When trigonal KMgNiAtO6 [P312, no. 149] is calculated with r²SCAN+U, the net magnetic moment is 0.00 μB per formula unit.

When triclinic TaNb2VO8 [P-1, no. 2] is calculated with WC (remark: another spin order may be lower), the total magnetization is 3.24 μB per formula unit.

We ran r2SCAN meta-GGA on orthorhombic Ti3InGa2 [Pmma, no. 51] and found that its net magnetic moment is 0.00 μB per formula unit.

When trigonal Mg3ZnO3F2 [P3m1, no. 156] is calculated with r²SCAN+rVV10, the net moment is 0.00 μB/formula unit.